First-principles data

With SevenNet-l3i5 (machine-learned potential), we obtain for rhombohedral In1 La1 Se2 [R3m] a C11 of 47.64 GPa, a C12 of 25.21 GPa, a C13 of 14.82 GPa, a C33 of 28.71 GPa and a C44 of -0.23 GPa.